Crystal & Symmetry & Functional & Remark & Result \\
\hline
LaLu2Zn & P4mm & PET-OMat-S (machine-learned potential) & - & cell volume 111.8 Å³; number of atoms in the cell 4 \\
Sc4Ti3WN8 & R-3m & r2SCAN & - & cell volume (hexagonal axes, Z = 3) 495.4 Å³; volume per atom 10.32 Å³ \\
orthorhombic CaCuSn₂ & Cmcm, #63 & r2SCAN & - & unit cell volume (16 atoms) 383.4 Å³; volume per atom 23.96 Å³ \\
Mg63Zn8GeN48 & Cm & r2SCAN & - & cell volume 2986 Å³; number of atoms in the cell 240 \\
C15 NbCo2 & Fd-3m & PBEsol & doubtful & cell volume (Z = 8) 292.3 Å³ \\
Ca₃Al₂Si₃O₁₂ garnet & - & vdW-DF3-opt2 & - & unit cell volume 1672 Å³; number of atoms in the cell 160 \\
tetragonal Sr₂RhZn₄Ga₃ & P4̄m2, #115 & r2SCAN & - & cell volume 196.9 Å³; number of atoms in the cell 10 \\
orthorhombic ordered W₀.₆Mo₀.₄ & Fmmm, #69 & PBE & - & unit cell volume 320.0 Å³; number of atoms in the cell 20 \\
V2RuGe & Ama2 & r2SCAN & - & volume of the unit cell (Z = 4) 212.3 Å³; volume per atom 13.27 Å³ \\
CuHfNS & R-3m & PET-OMat-S (machine-learned potential) & - & cell volume V (hexagonal axes) 339.1 Å³; number of formula units Z 6; volume per atom 14.13 Å³ \\
CuZn2AlTe4 & Aem2 & r2SCAN & - & cell volume (32 atoms) 896.5 Å³ \\
rhombohedral V₂Ta₃ & R3̄m, #166 & r2SCAN & - & volume of the unit cell (hexagonal axes, 15 atoms) 243.0 Å³ \\
Pd5Si3 & Cmmm & PBEsol & - & volume of the conventional unit cell (Z = 2) 222.3 Å³ \\
cubic ZnPd₂Cu & Fm3̄m, #225 & HSE03 & - & unit cell volume 220.6 Å³; number of atoms in the cell 16 \\
trigonal Fe₃Ga₂Te₃ & P3̄m1, #164 & r2SCAN & - & unit-cell volume 374.2 Å³; number of formula units Z 2 \\
Sc6InGa2N9 & P-31m & PET-OMat-S+D3(BJ) (machine-learned potential) & - & cell volume V (18 atoms) 198.8 Å³; volume per atom 11.04 Å³ \\
orthorhombic HfNiGe₂Si₂ & F222, #22 & PBE & - & cell volume V (24 atoms) 377.1 Å³ \\
InNi3 & Pmmm & LDA & - & unit-cell volume (4 atoms) 48.72 Å³ \\
tetragonal La₅Ag₄Zn & P4/mmm, #123 & PET-OMAD-S (machine-learned potential) & doubtful: it relaxed to a cell whose proportions differ from the given one's by over 8% & unit cell volume 262.2 Å³; number of atoms in the cell 10 \\
tetragonal ScCu₂ & I4/mmm, #139 & revPBE+D3 & - & unit cell volume (Z = 2) 84.72 Å³; volume per atom 14.12 Å³ \\
Au3TaSe2S2 & Cmm2 & HSE06 & - & cell volume V 439.0 Å³; number of formula units Z 2 \\
Ni6BSn2 & P-62m & MACE-MPA-0 (machine-learned potential) & - & unit cell volume 113.2 Å³; number of atoms in the cell 9; volume per atom 12.58 Å³ \\
tetragonal Li₂GaAlS₄ & I4̄, #82 & r2SCAN & - & conventional cell volume 318.2 Å³; number of formula units Z 2; volume per atom 19.89 Å³ \\
tetragonal BaCuSi₂O₆ & I4/mmm, #139 & r2SCAN & - & volume of the conventional unit cell (Z = 4) 555.6 Å³ \\